First-principles data

tetragonal intermetallic CaPtAl (P4/nmm, tetragonal)
functional: DFT-LDA
unit cell volume: 120.0 Å³
number of formula units Z: 2

tetragonal silicon carbide (I-4m2, tetragonal)
functional: GFN1-xTB (tight binding)
unit cell volume: 230.0 Å³
number of formula units Z: 10